{"formula": "hexagonal B3Ni3Rh3Sc", "sg": "P63mc, #186", "xc": "r²SCAN", "conventional cell volume [Å³]": 220.2, "number of atoms in the cell": 20}
{"formula": "WTeMo2O12", "sg": "Cm", "xc": "GGA-PBEsol", "cell volume (Z = 2) [Å³]": 442.0}
{"formula": "rhombohedral AlC2O6Rb", "sg": "R-3, #148", "xc": "optB86b-vdW", "unit cell volume (hexagonal axes) [Å³]": 365.1, "number of formula units Z": 3, "volume per atom [Å³]": 12.17}
{"formula": "Sn3Si13", "sg": "R3m", "xc": "GGA-PBEsol", "unit cell volume (hexagonal axes, 48 atoms) [Å³]": 1078}